DFT results

PBE predicts that orthorhombic TiWAl$_4$ [F222] (remark: another spin order may be lower) has a total magnetic moment of 0.90 μB/formula unit.
r2SCAN gives tetragonal V$_3$WRe$_5$Al [I4/mmm] a total spin moment per formula unit of 0.00 μB.
PBE gives monoclinic Na$_4$SnO$_3$ [Cc] a total magnetic moment of 0.00 μB/formula unit.
HSE12s predicts that trigonal Ca$_2$VO$_3$ [P$\bar{3}$m1] (remark: not the ground state) has a magnetic moment per formula unit of 3.0 μB.
r2SCAN+rVV10 gives tetragonal C$_8$H$_9$F$_8$N$_4$NiP [P4/nmm] a net moment of 0.00 μB/formula unit.
mBEEF predicts that tetragonal Co$_4$Pd$_4$Ni [I4/mmm] (remark: another spin order may be lower) has a magnetic moment of 9.67 μB per formula unit.
r2SCAN+rVV10 predicts that rhombohedral Li$_2$TcI$_6$ [R$\bar{3}$] has a total magnetic moment of 0.00 μB/formula unit.
PBEsol predicts that orthorhombic LaVO$_3$ [Imma] has a net moment of 0.00 μB/formula unit.